Simulation summary

RbLiTcCl6 [P-31c]; r²SCAN+rVV10; magnitude of the Li quadrupole coupling constant: 0.010 MHz; position of the highest-frequency peak in the lithium NQR spectrum: 0.005 MHz; Vzz at the Tc nucleus: 0.01 ×10²¹ V/m²; asymmetry parameter of the electric field gradient at Tc: 0.51; magnitude of the Tc quadrupole coupling constant: 0.032 MHz; position of the highest-frequency peak in the technetium NQR spectrum: 0.005 MHz
Mg2Au8In [Immm]; r2SCAN meta-GGA; magnitude of the In quadrupole coupling constant: 246 MHz; position of the highest-frequency peak in the indium NQR spectrum: 40.9 MHz
GdRuB2 [Pnma]; r2SCAN meta-GGA; magnitude of the Ru quadrupole coupling constant: 91.5 MHz; position of the highest-frequency peak in the ruthenium NQR spectrum: 25.9 MHz; Vzz at the B nucleus: 0.28 ×10²¹ V/m²; asymmetry parameter of the electric field gradient at B: 0.91; magnitude of the B quadrupole coupling constant: 0.273 MHz; position of the highest-frequency peak in the boron NQR spectrum: 0.154 MHz
SrV2SbO8 [C2/m]; r²SCAN+U; magnitude of the V quadrupole coupling constant: 3.46 MHz; position of the highest-frequency peak in the vanadium NQR spectrum: 0.737 MHz; Vzz at the Sb nucleus: -4.29 ×10²¹ V/m²; asymmetry parameter of the electric field gradient at Sb: 0.13; magnitude of the Sb quadrupole coupling constant: 56.4 MHz; position of the highest-frequency peak in the antimony NQR spectrum: 16.8 MHz
LiLu2OsO6 [P21/c]; r2SCAN meta-GGA; magnitude of the Lu quadrupole coupling constant: 1808 MHz; position of the highest-frequency peak in the lutetium NQR spectrum: 360 MHz
RbNaRuO4 [P21/m]; r2SCAN meta-GGA; magnitude of the Na quadrupole coupling constant: 1.30 MHz; position of the highest-frequency peak in the sodium NQR spectrum: 0.723 MHz; Vzz at the Ru nucleus: -2.44 ×10²¹ V/m²; asymmetry parameter of the electric field gradient at Ru: 0.79; magnitude of the Ru quadrupole coupling constant: 27.2 MHz; position of the highest-frequency peak in the ruthenium NQR spectrum: 7.44 MHz
Ca2Pd3ZnGe4 [P-4m2]; r2SCAN meta-GGA; magnitude of the Zn quadrupole coupling constant: 2.06 MHz; position of the highest-frequency peak in the zinc NQR spectrum: 0.617 MHz
BaGeO2S [Cmcm]; r2SCAN meta-GGA; magnitude of the Ge quadrupole coupling constant: 17.7 MHz; position of the highest-frequency peak in the germanium NQR spectrum: 2.88 MHz; Vzz at the O nucleus: -7.56 ×10²¹ V/m²; asymmetry parameter of the electric field gradient at O: 0.83; magnitude of the O quadrupole coupling constant: 4.68 MHz; position of the highest-frequency peak in the oxygen NQR spectrum: 1.27 MHz